DFT (r2SCAN) predicts that Pd13Pt2 (space group P-1, triclinic) has a total DOS at the Fermi energy calculated with SOC of 1.51 per eV per atom. DFT (r2SCAN) predicts that Y3Ir6P5 (space group Pmmn, orthorhombic) has a total DOS at the Fermi energy calculated with SOC of 0.36 per eV per atom and a cohesive energy E_c including the spin-orbit interaction of 5.88 eV/atom. DFT (r2SCAN) predicts that TiTa2VC4 (space group P2/m, monoclinic) has a total DOS at the Fermi energy calculated with SOC of 0.31 per eV per atom and a cohesive energy E_c including the spin-orbit interaction of 7.58 eV/atom. DFT (r2SCAN) predicts that Mn2Co2RhIrAl2 (space group P-4m2, tetragonal) has a total DOS at the Fermi energy calculated with SOC of 0.44 per eV per atom and a cohesive energy E_c including the spin-orbit interaction of 4.89 eV/atom. r²SCAN+rVV10 predicts that PdSn6Bi2 (space group P-62m, hexagonal) has a total DOS at the Fermi energy calculated with SOC of 0.42 per eV per atom. DFT (r2SCAN) gives Nb4MnPt5 (space group P4/mmm, tetragonal) a total DOS at the Fermi energy calculated with SOC of 0.44 per eV per atom and a cohesive energy E_c including the spin-orbit interaction of 6.15 eV/atom. DFT (r2SCAN) predicts that Zr4PtGa3 (space group Pmm2, orthorhombic) has a total DOS at the Fermi energy calculated with SOC of 0.58 per eV per atom. r²SCAN+rVV10 predicts that Sr2IrSbN (space group P4/mmm) has a total DOS at the Fermi energy calculated with SOC of 0.42 per eV per atom. DFT (r2SCAN) predicts that Hf2PtZn (space group Amm2) has a total DOS at the Fermi energy calculated with SOC of 0.70 per eV per atom and a cohesive energy E_c including the spin-orbit interaction of 5.35 eV/atom. DFT (r2SCAN) predicts that HfSb (space group Cmcm) has a total DOS at the Fermi energy calculated with SOC of 0.58 per eV per atom. r²SCAN+rVV10 gives Y2BiAs (space group P6_3/mmc, hexagonal) a total DOS at the Fermi energy calculated with SOC of 0.20 per eV per atom. DFT (r2SCAN) predicts that NiPt9Al2 (space group P4/mmm, tetragonal) has a total DOS at the Fermi energy calculated with SOC of 0.92 per eV per atom and a cohesive energy E_c including the spin-orbit interaction of 5.31 eV/atom. DFT (r2SCAN) gives Hf5FeSn3 (space group P6_3/mcm, hexagonal) a total DOS at the Fermi energy calculated with SOC of 0.61 per eV per atom. r²SCAN+rVV10 gives La3CoSb (space group Pm-3m, cubic) a total DOS at the Fermi energy calculated with SOC of 0.64 per eV per atom. DFT (r2SCAN) gives InAlSn2 (space group P4/mmm, tetragonal) a total DOS at the Fermi energy calculated with SOC of 0.43 per eV per atom. r²SCAN+rVV10 predicts that PaI5Br (space group Imm2, orthorhombic) has a total DOS at the Fermi energy calculated with SOC of 0.13 per eV per atom. DFT (r2SCAN) gives DyHg2 (space group P6/mmm) (remark: 4f levels left out) a total DOS at the Fermi energy calculated with SOC of 0.51 per eV per atom. DFT (r2SCAN) gives Hf3Pd4In2 (space group P-3m1, trigonal) a total DOS at the Fermi energy calculated with SOC of 0.41 per eV per atom. r²SCAN+rVV10 predicts that AgPbBr4 (space group P2_1/c, monoclinic) has a total DOS at the Fermi energy calculated with SOC of 0.72 per eV per atom. DFT (r2SCAN) gives La10Ga3Te3 (space group P-62m) a total DOS at the Fermi energy calculated with SOC of 0.86 per eV per atom. DFT (r2SCAN) predicts that Ba2MgZn4Sn3 (space group P-4m2, tetragonal) has a total DOS at the Fermi energy calculated with SOC of 0.32 per eV per atom. DFT (r2SCAN) predicts that Mg6PtZn (space group I4/mmm) has a total DOS at the Fermi energy calculated with SOC of 0.29 per eV per atom and a cohesive energy E_c including the spin-orbit interaction of 2.38 eV/atom. DFT (r2SCAN) predicts that La2Rh3AuSb4 (space group P-4m2) has a total DOS at the Fermi energy calculated with SOC of 0.39 per eV per atom. DFT (r2SCAN) predicts that YRh2Ir3 (space group P6/mmm, hexagonal) has a total DOS at the Fermi energy calculated with SOC of 1.05 per eV per atom and a cohesive energy E_c including the spin-orbit interaction of 6.02 eV/atom. DFT (r2SCAN) predicts that Ag3Te2 (space group Ibam, orthorhombic) has a total DOS at the Fermi energy calculated with SOC of 0.38 per eV per atom. DFT (r2SCAN) gives Mg4HfNb3N8 (space group R-3m) a total DOS at the Fermi energy calculated with SOC of 0.25 per eV per atom and a cohesive energy E_c including the spin-orbit interaction of 5.71 eV/atom. DFT (r2SCAN) predicts that ZrIrZn11 (space group C2/m, monoclinic) has a total DOS at the Fermi energy calculated with SOC of 0.29 per eV per atom and a cohesive energy E_c including the spin-orbit interaction of 2.37 eV/atom. DFT (r2SCAN) gives Ca8RhPt2 (space group Cm, monoclinic) a total DOS at the Fermi energy calculated with SOC of 0.45 per eV per atom and a cohesive energy E_c including the spin-orbit interaction of 3.40 eV/atom. DFT (r2SCAN) predicts that Mn2RhAu (space group Pmmm, orthorhombic) has a total DOS at the Fermi energy calculated with SOC of 0.13 per eV per atom. r²SCAN+rVV10 gives ruthenium ditelluride (RuTe2) (space group C2/m, monoclinic) a total DOS at the Fermi energy calculated with SOC of 0.25 per eV per atom. DFT (r2SCAN) predicts that ScPdSn (space group P-62c, hexagonal) has a total DOS at the Fermi energy calculated with SOC of 0.33 per eV per atom. DFT (r2SCAN) gives HfZrTiNi3PdAs4 (space group Pm, monoclinic) a total DOS at the Fermi energy calculated with SOC of 0.12 per eV per atom.